Calculated properties

wurtzite ZnSe (P63mc), Co on Zn's site by r2SCAN with HSE06 band edges -> zero-phonon transition energy for hole capture by the q = -1 defect 2.18 eV, Franck–Condon relaxation energy on hole trapping by the -1 charge state 0.20 eV, average phonon energy ⟨ħω⟩ for hole trapping at a defect of charge -1 21 meV, lower bound to the Huang-Rhys S factor for hole capture at a centre in charge state -1 9.5, classical barrier height E_b for nonradiative h⁺ capture at q = -1 4.98 eV, photoluminescence peak energy for radiative recombination of a valence-band hole with the defect in charge state -1 1.99 eV
V2O5 (Pnma), interstitial V by r2SCAN+rVV10 with HSE06 band edges (remark: further charges may be stable) -> zero-phonon energy for electron capture at a centre of charge +5 1.80 eV, reorganisation energy λ for electron capture by a centre of charge +5 0.42 eV, peak emission energy E_em for electron capture at charge +5 (if radiative) 1.38 eV, 300 K emission peak width (FWHM) for capture of a CBM electron by the +5 charge state 0.38 eV
Ca3In2Si3O12 garnet, Li_Ca defect by r2SCAN with HSE06 band edges (remark: further charges may be stable) -> zero-phonon energy for electron capture at a centre of charge 0 3.96 eV, reorganisation energy λ for electron capture by a centre of charge 0 1.34 eV, average phonon energy ⟨ħω⟩ for electron trapping at a defect of charge 0 66 meV, lower bound to the Huang-Rhys S factor for electron capture at a centre in charge state 0 20.3, classical activation energy for non-radiative electron capture by a centre of charge 0 1.27 eV, peak emission energy E_em for electron capture at charge 0 (if radiative) 2.62 eV
Ba2MgBi2 (No. 36), V_Ba defect, site at 0 0.03 0, multiplicity 4, Wyckoff letter a by r2SCAN+rVV10 with HSE06 band edges (remark: further charges may be stable) -> zero-phonon energy for electron capture at a centre of charge +2 0.54 eV, reorganisation energy λ for electron capture by a centre of charge +2 0.34 eV, average phonon energy ⟨ħω⟩ for electron trapping at a defect of charge +2 8 meV, lower bound to the Huang-Rhys S factor for electron capture at a centre in charge state +2 43.8, classical activation energy for non-radiative electron capture by a centre of charge +2 0.03 eV
ZnAl2O4 spinel (Fd-3m), interstitial H by r2SCAN with HSE06 band edges -> zero-phonon transition energy for hole capture by the q = -1 defect 4.28 eV, Franck–Condon relaxation energy on hole trapping by the -1 charge state 1.04 eV, average phonon energy ⟨ħω⟩ for hole trapping at a defect of charge -1 78 meV, lower bound to the Huang-Rhys S factor for hole capture at a centre in charge state -1 13.3, classical barrier height E_b for nonradiative h⁺ capture at q = -1 2.54 eV, photoluminescence peak energy for radiative recombination of a valence-band hole with the defect in charge state -1 3.24 eV
ferroelectric orthorhombic zirconium(IV) oxide, Ni_i defect by HSE06 -> zero-phonon transition energy for hole capture by the q = +1 defect 2.84 eV, Franck–Condon relaxation energy on hole trapping by the +1 charge state 1.35 eV, photoluminescence peak energy for radiative recombination of a valence-band hole with the defect in charge state +1 1.48 eV, emission bandwidth at 300 K for hole capture by a center of charge +1 0.73 eV
palladium(II) selenite (No. 12), F_O defect, Wyckoff 8j, x = 0.22, y = 0.31, z = 0.71 by r2SCAN+rVV10 with HSE06 band edges -> zero-phonon transition energy for hole capture by the q = 0 defect 1.22 eV, Franck–Condon relaxation energy on hole trapping by the 0 charge state 0.61 eV, average phonon energy ⟨ħω⟩ for hole trapping at a defect of charge 0 29 meV, lower bound to the Huang-Rhys S factor for hole capture at a centre in charge state 0 21.3, classical barrier height E_b for nonradiative h⁺ capture at q = 0 0.15 eV, photoluminescence peak energy for radiative recombination of a valence-band hole with the defect in charge state 0 0.60 eV
iron arsenide sulfide (No. 14), N_S defect by r2SCAN with HSE06 band edges (remark: further charges may be stable) -> zero-phonon transition energy for hole capture by the q = -1 defect 0.75 eV, Franck–Condon relaxation energy on hole trapping by the -1 charge state 0.17 eV, average phonon energy ⟨ħω⟩ for hole trapping at a defect of charge -1 38 meV, lower bound to the Huang-Rhys S factor for hole capture at a centre in charge state -1 4.4, classical barrier height E_b for nonradiative h⁺ capture at q = -1 0.51 eV, photoluminescence peak energy for radiative recombination of a valence-band hole with the defect in charge state -1 0.58 eV